First-principles data

ordered Hf0.2Ti0.8Se2 in P-3m1 | G0W0@HSE06 with spin-orbit coupling | E_inv (G0W0, negative for inverted bands): 0.53 eV | G0W0 class margin: 0.53 eV | persistent inversion energy in the single-shot GW approximation: 0.53 eV